DFT results

NbWC2 [Pmm2, orthorhombic] was studied in GGA-PBEsol, where its conventional cell volume equals 129.2 Å³ and its number of atoms in the cell equals 12.